Simulation summary

Task: estimate the QSGW with the vertex result for 2H-MoSe2 [P63/mmc, No. 194].
Answer: QP energy gap at the vertex-corrected QSGW level 1.34 eV and lowest direct QP bandgap (QSGW incl. vertex correction) 1.70 eV
When MoSe2 (P63/mmc) is measured, the band gap is 1.1 eV (2H, bulk, indirect) and the smallest direct gap is 1.6 eV (2H).